DFT results

[r2SCAN+rVV10] PdTe2Se2 (space group C2/m, No. 12): PDOS(EF) of palladium 4d orbitals per eV per atom of Pd = 0.36, PDOS(EF) of tellurium 5s orbitals per eV per atom of Te = 0.025, PDOS(EF) of tellurium 5p orbitals per eV per atom of Te = 0.38, PDOS(EF) of selenium 4p orbitals per eV per atom of Se = 0.30
[hybrid DFT (HSE06)] LiCr2TaO6 (space group R3, No. 146): largest magnitude of the magnetisation integrated over one Cr-centred atomic sphere = 2.45 μ_B
[DFT (r2SCAN)] Fr2KEuF6 (space group Fm-3m, No. 225): magnetization M = 0.60 μB/atom
[DFT (r2SCAN)] CaPb3 (space group Pm-3m, No. 221) (remark: metallic, and in good metals electrons carry most of the heat): Wiedemann-Franz electronic thermal conductivity κel at 300 K in PBEsol with spin-orbit coupling = 17 W/m·K, Pugh's ductility index (B/G) = 2.21, longitudinal wave velocity = 2.71 km s⁻¹, transverse sound velocity = 1.44 km s⁻¹, average sound velocity = 1.61 km s⁻¹, θ_Debye = 155 K, κph,min = 0.32 W/m·K
[r2SCAN+rVV10] La3FeSb (space group Pm-3m, No. 221): volume = 28.0 Å3/atom
[PBE0] alpha-Al2O3, complex formed by carbon on the aluminum site and lanthanum on the aluminum site (remark: the host may rearrange around C_Al(-2)): binding energy Eb (positive if bound) for C_Al′′ + La_Al^{×} -> (C_Al-La_Al)′′ = 1.30 eV
[DFT (r2SCAN)] KAu3Sn3 (space group Pmmn, No. 59): elastic stiffness constant C11 = 96.0 GPa, elastic stiffness constant C12 = 55.4 GPa, elastic stiffness constant C13 = 47.0 GPa, elastic stiffness constant C22 = 69.9 GPa, elastic stiffness constant C23 = 41.5 GPa, elastic stiffness constant C33 = 97.5 GPa
[r2SCAN+rVV10] SrCa2Se3 (space group P-3m1, No. 164): rms atomic displacement of strontium per Cartesian direction at 298 K = 0.091 angstrom, rms atomic displacement of calcium per Cartesian direction at 298 K = 0.095 angstrom, rms atomic displacement of selenium per Cartesian direction at 298 K = 0.091 angstrom
[DFT (r2SCAN)] Ce3Hf2ZrP6 (space group C2/m, No. 12): electronic density of states at the Fermi level N(EF) = 0.70 per eV per atom
[HSE12s] Hf2CrAuC (space group P4/mmm, No. 123), at 4 GPa: computed band gap = 0.00 eV
[DFT (r2SCAN)] MgMnCu4 (space group F-43m): elastic stiffness constant C11 = 163 GPa, elastic stiffness constant C12 = 91.4 GPa, elastic stiffness constant C44 = 61.9 GPa
[DFT (r2SCAN)] delafossite LuAgO2(01-12) surface, outermost layer O, subsurface LuAg, from the bulk band edges: E_vac − E_CBM = 2.99 eV